* Tl3CuO2 (P41212): r2SCAN+U formation energy -0.63 eV per atom
* TlScSeS (R3m): HSE calculated band gap 1.10 eV
* Ca2LaFe3O8 (Pmc21): r2SCAN+U distance to the next valence band of its spin 0.00 eV
* Y2Cu3Ga5 (P-4m2): r²SCAN permittivity at 633 nm (ε1) -2.1, permittivity at 633 nm (ε2) 17
* LaInAl (P-6m2): r²SCAN density of states within about 0.2 eV of the Fermi level 0.465 states/eV per atom, mean Fermi velocity 5.415 10⁵ m/s
* MgZrIrGa (F-43m): r²SCAN (remark: without LO-TO splitting) highest zone-center phonon 313 cm⁻¹
* HfTiCSb (P-3m1): r²SCAN plasma frequency 4.61 eV, rms Fermi velocity 4.75 ×10⁵ m/s, resistivity times mean free path 11.8 ×10⁻¹⁶ Ω m², lowest plasma frequency 3.45 eV, highest plasma frequency 5.10 eV, resistivity times mean free path along best axis 9.56 ×10⁻¹⁶ Ω m²
* Pd6InO8 (Fm-3m): r²SCAN (remark: metallic, and in good metals electrons carry most of the heat) bulk over shear modulus 4.33, longitudinal sound speed 5.59 km/s, transverse sound speed 2.35 km/s, mean sound speed 2.66 km/s, Debye temperature 325 K, minimum lattice thermal conductivity 0.97 W/(m K)
* Fr2RbCrF6 (Fm-3m): r2SCAN+U distance to the next valence band of its spin 0.00 eV, distance to the valence top of the other spin 2.30 eV
* Ba2Y2Te3SeH2 (Fmmm): GGA-PBEsol hole mass (harmonic mean over directions) 0.280 m_e, energy of mixing from BaYSe2H and BaYTe2H in the P4/mmm structure 9.888 meV/atom
* NaCa2IO6 (P21/c), interstitial H: HSE transition level above valence band (+1/-1) 3.47 eV, transition level below conduction band (+1/-1) 1.42 eV
* Al3BC3 (Imm2): r²SCAN formation energy 0.00 eV per atom